First-principles data

## HfV6P4 (space group P-6m2, hexagonal)
DFT-r2SCAN results
lightness (L*): 79
CIELAB red-green coordinate a*: 0.00
CIELAB b*: 2
colour coordinate C* (CIELAB): 2

## Sr2La2MgSn3O12 (space group P1, triclinic)
DFT-HSE06 results
calculated smallest direct band-gap energy Eg,dir: 4.61 eV

## Ag2Te2O7 (space group Imma, orthorhombic), electron transport
r²SCAN + SOC results
remark: The undoped crystal's own electrons and holes change the coefficient by 10 μV/K or more up to 10²⁰ per cm³ at 300 K, up to 10²⁰ at 600 K and up to 10²⁰ at 900 K, and the second set's often at heavier doping and lower temperature too. Those values hang on the overlap, and on giving electrons and holes the same relaxation time. r2SCAN can close a real gap. HSE06 gives these bands a gap of 0.65 eV
Seebeck coefficient α for a doping density of 1e+18/cm³ at 300 K: -67 μV/K
Seebeck coefficient α for a doping density of 1e+19/cm³ at 300 K: -68 μV/K
Seebeck coefficient α for a doping density of 1e+20/cm³ at 300 K: -74 μV/K
Seebeck coefficient α for a doping density of 1e+21/cm³ at 300 K: -18 μV/K

## P-6m2 TaN(11-20) on Cm ScAl3N4(010) [wurtzite (11-20)]
r²SCAN+rVV10 results
remark: this method failed a lab check: work of separation
work of separation per unit area: 2.58 J/m2

## Zn8Mo3O14 (space group P3, trigonal), non-spin-polarized
DFT-r2SCAN results
formation energy per atom: -1.75 eV per atom

## Ru2Zn3Sn2 (space group Pnma)
DFT-r2SCAN results
Im ε_inter at ħω = 3 eV: 14
Im ε_inter at ħω = 5 eV: 14

## Pd3Ag (space group Cmmm)
DFT-PBEsol results
electron-phonon resistivity at 300 K: 7.1 μΩ·cm

## glassy O-Sc (40 at.% Sc, balance O), C atom occupying an O site (C(O))
DFT-HSE06 results
remark: this method failed its lab check; a learned potential made the glass; often metastable
CTL standard deviation across sites, (0/-1), relative to E_VBM: 0.35 eV